Simulation summary

* UPb3 (Pm-3m), (111) surface: RPBE energy of adsorption of CO (GGA-RPBE) -0.91 eV